DFT results

We ran r2SCAN+rVV10 on ScSb3Te6 in R-3m and found that its volumetric mass density is 6.03 g/cc, its decomposition energy (negative if stable) is 8 meV atom⁻¹ and its atomization energy per atom is 3.21 eV per atom.

We ran r2SCAN meta-GGA on monoclinic Bi3AsS6 in P2_1/m, monoclinic and found that its volumetric mass density is 5.55 g/cc, its decomposition energy (negative if stable) is 63 meV atom⁻¹ and its atomization energy per atom is 3.02 eV per atom.

We ran r2SCAN+rVV10 on non-crystalline Ge0.34Sb0.23Te0.22Se0.21 (remark: a learned potential made the glass) and found that its gravimetric density is 5.434 g/cc, its Young's modulus of elasticity is 29.578 GPa, its average coordination number is 2.993, its average bond distance is 2.657 Å and its formation energy is -0.004 eV per atom.